First-principles data

DFT (PBEsol) gives K2InGaSe4 (I-42m) a conventional cell volume (16 atoms) of 425.2 Å³. DFT (PBEsol) predicts that MnFeNi2 (I-4m2) has a conventional cell volume of 89.42 Å³ and a number of atoms in the cell of 8. DFT (PBEsol) predicts that Al7As6Sb (I-4m2) has a conventional cell volume (28 atoms) of 665.8 Å³ and a volume per atom of 23.78 Å³. DFT (PBEsol) predicts that Li2SnN2 (P-3m1) has a conventional cell volume (5 atoms) of 49.98 Å³.